| compound | symmetry | theory | bandgap calculated with the HSE06 hybrid functional [eV] |
|---|---|---|---|
| Fe2KOF5 | P4/mmm, tetragonal | HSE06 | 4.64 |